Calculated properties

Formula & Space group & Theory & Result \\
\hline
LaBi(100) (Fm-3m) with a Ti(0001) (P63/mmc) overlayer & - & r²SCAN+rVV10 & separation work 2.09 J/m^2; d_min (film–substrate) 2.81 angstrom; work function of Ti minus that of LaBi 0.88 eV \\
KYBeF6 & P21/m & HSE06 & calculated band gap E_g 9.84 eV \\
Cs2PdBr2F2 & Pmm2 & r²SCAN+rVV10 shifted to the HSE06 gap & refractive index n (λ → ∞) 1.72; high-frequency relative permittivity 2.97; refractive index at a wavelength of 589 nm 1.76; optical birefringence (λ → ∞) 0.170; optical anisotropy Δn (589 nm) 0.205; Abbe number V_d 24 \\
ScSbS3 & Pnma & r²SCAN+rVV10 & bulk modulus B 13 GPa \\